DFT results

AuBe in P2$_1$3 was studied in PBE, where its cell volume V equals 104.6 Å³, its number of formula units Z equals 4 and its volume per atom equals 13.08 Å³. BeMgSn2As4 in I-42m was studied in r2SCAN, where its cell volume (16 atoms) equals 395.7 Å³. Within LDA, NiPtAl4 in P4/mmm is found to have a unit-cell volume of 94.07 Å³ and a number of formula units Z of 1. O$_{32}$Ti$_{13}$Zn$_6$ in P2/m was studied in HSE06, where its unit cell volume equals 557.9 Å³ and its number of atoms in the cell equals 51. Zn2SnS4 in I-4 was studied in PBEsol, where its unit-cell volume (Z = 2) equals 303.7 Å³. Within r2SCAN+rVV10, IrSb$_2$Y$_6$ in P$\bar{6}$2m is found to have a conventional cell volume of 243.4 Å³, a number of formula units Z of 1 and a volume per atom of 27.04 Å³. MgSe$_4$Tm$_2$ in Fd$\bar{3}$m was studied in r2SCAN+rVV10, where its cell volume V equals 1501 Å³ and its number of atoms in the cell equals 56. Within r2SCAN, ordered Sr$_{0.5}$Ba$_{0.5}$NbO$_3$ in P4/mmm is found to have a volume of the conventional unit cell (10 atoms) of 134.7 Å³ and a volume per atom of 13.47 Å³. Within r2SCAN+rVV10, 3R-molybdenum disulphide in R3m is found to have a unit cell volume (hexagonal axes) of 162.1 Å³, a number of formula units Z of 3 and a volume per atom of 18.01 Å³. Within r2SCAN, LiPdTe in P4/nmm is found to have a conventional cell volume (6 atoms) of 117.2 Å³. Within r2SCAN, Ag$_2$CuNpO$_6$ in C2/m is found to have a cell volume V (Z = 2) of 263.2 Å³. Within r2SCAN, HfN$_6$Ti$_5$ in P$\bar{3}$m1 is found to have a volume of the conventional unit cell of 118.2 Å³ and a number of atoms in the cell of 12. AlAs$_3$Ga$_2$ in I$\bar{4}$m2 was studied in CHGNet 0.3.0 (machine-learned potential), where its volume of the unit cell (Z = 2) equals 285.0 Å³. ordered Mg$_{0.75}$Zn$_{0.25}$F$_2$ in Immm was studied in SevenNet-l3i5+D3(BJ) (machine-learned potential), where its unit-cell volume (24 atoms) equals 270.9 Å³. Within PBEsol, Cd$_4$MgTe$_5$ in R3m is found to have a unit-cell volume (hexagonal axes) of 1022 Å³ and a number of formula units Z of 3. chalcopyrite AgAlS2 in I-42d was studied in HSE06, where its volume of the unit cell (Z = 4) equals 342.6 Å³. Within PET-OMat-S (machine-learned potential), Au$_6$CuIn$_2$ in P4$_2$/mnm is found to have a cell volume V of 326.5 Å³, a number of formula units Z of 2 and a volume per atom of 18.14 Å³. Au$_3$Mn in Pm$\bar{3}$m was studied in SevenNet-l3i5 (machine-learned potential) (remark: not the ground state), where its unit-cell volume (Z = 1) equals 67.34 Å³ and its volume per atom equals 16.84 Å³. Within PET-OMat-S (machine-learned potential), HfO$_6$SrTi$_2$ in P$\bar{6}$m2 is found to have a conventional cell volume of 137.4 Å³, a number of atoms in the cell of 10 and a volume per atom of 13.74 Å³. Within PBEsol, Ge$_4$Ta$_3$TiZr$_4$ in I$\bar{4}$2m is found to have a volume of the unit cell of 433.4 Å³ and a number of atoms in the cell of 24. PbSn in R$\bar{3}$m was studied in LDA, where its cell volume V (hexagonal axes, Z = 12) equals 842.2 Å³. Within vdW-DF-cx, IrMoTaW in F$\bar{4}$3m is found to have a volume of the unit cell of 252.5 Å³ and a number of atoms in the cell of 16. Cu3Au-type Pt$_3$Sn was studied in HSE12s, where its unit-cell volume (Z = 1) equals 64.29 Å³. monticellite (CaMgSiO4) in Pnma was studied in LDA, where its unit cell volume (Z = 4) equals 326.5 Å³ and its volume per atom equals 11.66 Å³. Within PBEsol, AlMn in P4/mmm (remark: not the ground state) is found to have a cell volume V (Z = 1) of 24.86 Å³. Within r2SCAN+U, La2NiFeO6 in C2/m is found to have a unit-cell volume of 235.8 Å³ and a number of atoms in the cell of 20. Within r2SCAN+rVV10, delafossite CuAlO2 in R-3m is found to have a unit-cell volume (hexagonal axes) of 117.7 Å³ and a number of atoms in the cell of 12. lithium cadmium borate in P$\bar{1}$ was studied in r2SCANh, where its cell volume equals 130.4 Å³ and its number of formula units Z equals 2. Within rev-vdW-DF2, zirconium triselenide in P2$_1$/m is found to have a volume of the conventional unit cell of 190.8 Å³ and a number of atoms in the cell of 8. Within rSCAN, MgRhRuZr in F$\bar{4}$3m is found to have a unit cell volume (16 atoms) of 257.3 Å³. Within r2SCAN+rVV10, Cs$_2$S$_2$SeSi in C2/m is found to have a unit cell volume (Z = 4) of 818.2 Å³. Within r2SCAN, BiDyRh in P$\bar{6}$2m is found to have a cell volume (9 atoms) of 198.9 Å³ and a volume per atom of 22.10 Å³.